DFT results

r2SCAN+U shifted to the HSE06 gap run on monoclinic FeAg3F7 (Cm) finished: computed absorption onset energy minus bandgap = 0.09 eV, E_onset (direct absorption, α = 10/μm) = 1.18 eV, ideal solar cell efficiency η (thickness L = 0.5 μm, direct absorption) = 26.3 %
r2SCAN+rVV10 run on orthorhombic TaCu2CsS4 (Ama2) finished: nearest-neighbour bond length d(Ta–S) = 2.28 Å, nearest-neighbour bond length d(Cu–S) = 2.31 Å, nearest-neighbour bond length d(Cs–S) = 3.56 Å